NbIr on AlGaSb2(110) by r²SCAN => γ_int 0.63 J/m2
Ir2P–Si(111) interface by r²SCAN => γ_int -0.34 J/m2
CaAu5–ZnSe(001) interface by r²SCAN => γ_int -0.39 J/m2
Pd3Sn on Si(001) by r²SCAN => γ_int -0.01 J/m2